DFT results

At the r²SCAN level, Al$_{4}$Ga$_{3}$Zn$_{4}$ (No. 38) shows a unit cell volume (22 atoms) of 363.4 Å³ and a volume per atom of 16.52 Å³.
According to HSE06, MgAt2 (I-42d) has a unit-cell volume (Z = 4) of 578.3 Å³.
According to MACE-MPA-0 (machine-learned potential), SnSrO$_{2}$ (No. 160) has a unit cell volume (hexagonal axes) of 230.1 Å³, a number of formula units Z of 3 and a volume per atom of 19.17 Å³.
At the PBEsol level, CuNO$_{3}$ (No. 167) shows a volume of the unit cell (hexagonal axes, 30 atoms) of 292.2 Å³.
At the HSE06 level, V$_{3}$ScO$_{9}$ (No. 11) shows a unit cell volume (Z = 2) of 299.0 Å³.
According to HSE06+D3(BJ), AuSbS$_{2}$ (No. 62) has a unit-cell volume (16 atoms) of 351.9 Å³ and a volume per atom of 22.00 Å³.
According to PBEsol, half-Heusler LiInSn (F-43m) has a cell volume (12 atoms) of 298.2 Å³.
At the r²SCAN level, Ho$_{2}$Ba$_{3}$O$_{5}$Cl$_{2}$ (No. 139) shows a cell volume V (Z = 2) of 482.2 Å³ and a volume per atom of 20.09 Å³.
According to r²SCAN, Pd$_{2}$Ti$_{3}$Hf (No. 99) has a cell volume of 100.7 Å³ and a number of formula units Z of 1.
At the r²SCAN level, Ca$_{3}$CSe (No. 8) shows a unit cell volume of 807.3 Å³, a number of atoms in the cell of 30 and a volume per atom of 26.91 Å³.
According to r2SCAN+D3(BJ), HfSSe (P-3m1) has a cell volume (Z = 2) of 141.6 Å³.
According to PBEsol, Sn$_{2}$In$_{2}$AuSb (No. 166) has a unit-cell volume (hexagonal axes) of 449.7 Å³, a number of atoms in the cell of 18 and a volume per atom of 24.98 Å³.
At the r²SCAN level, Co$_{2}$WTiSi$_{4}$ (No. 10) shows a unit cell volume of 103.8 Å³ and a number of atoms in the cell of 8.
According to MACE-MPA-0 (machine-learned potential), AlNbC2 (P4/mmm) has a volume of the conventional unit cell of 43.90 Å³ and a number of formula units Z of 1.
According to PBEsol, FeCuCa$_{2}$O$_{3}$Se (No. 129) has a cell volume of 218.4 Å³, a number of atoms in the cell of 16 and a volume per atom of 13.65 Å³.
At the r²SCAN level, Cr$_{2}$C (No. 60) shows a conventional cell volume (Z = 4) of 126.7 Å³.
At the PBEsol level, Al$_{4}$P$_{2}$AsSb (No. 38) shows a volume of the unit cell of 368.4 Å³ and a number of atoms in the cell of 16.
According to LDA+U, cubic TiPbO$_{3}$ (No. 221) has a unit cell volume of 59.72 Å³ and a number of formula units Z of 1.
According to MACE-MPA-0 (machine-learned potential), TiHfGe$_{2}$Si$_{2}$ (No. 22) has a unit cell volume (24 atoms) of 382.7 Å³.
At the r²SCAN level, RhRu$_{2}$V$_{3}$ (No. 123) shows a unit-cell volume of 81.66 Å³ and a number of formula units Z of 1.
At the r²SCAN level, Mn$_{3}$CoN$_{4}$ (No. 65) shows a cell volume V of 140.6 Å³ and a number of formula units Z of 2.
According to PBEsol, GaAlCu$_{4}$Au$_{2}$Mg$_{8}$ (No. 10) has a cell volume V of 263.5 Å³ and a number of formula units Z of 1.
At the LDA level, zircon-type HfSiO$_{4}$ shows a cell volume (24 atoms) of 252.0 Å³.
At the r²SCAN level, Ag$_{2}$LaO$_{4}$ (No. 88) shows a conventional cell volume (Z = 4) of 386.4 Å³.
According to r²SCAN, PbLiNa$_{2}$ (No. 194) has a unit cell volume (8 atoms) of 222.8 Å³.
At the LDA level, AlKTe$_{2}$ (No. 140) shows a unit-cell volume of 476.2 Å³ and a number of formula units Z of 4.
At the HSE06 level, Ag2BeGeS4 (I-4) shows a volume of the conventional unit cell (16 atoms) of 317.6 Å³ and a volume per atom of 19.85 Å³.
At the PET-OMat-S (machine-learned potential) level, Sn$_{2}$AuCu$_{2}$Pd (No. 107) shows a volume of the unit cell of 215.5 Å³ and a number of formula units Z of 2.
At the PBEsol level, PdAu2In6 (Immm) shows a unit cell volume of 406.8 Å³ and a number of atoms in the cell of 18.
According to r²SCAN, spinel Cr$_{2}$CdS$_{4}$ (No. 227) has a unit-cell volume of 1088 Å³ and a number of formula units Z of 8.
According to rVV10, PdTeSe (No. 164) has a unit-cell volume (12 atoms) of 282.2 Å³.
According to r²SCAN, In2AlP2As (Imm2) has a volume of the conventional unit cell of 295.7 Å³ and a number of atoms in the cell of 12.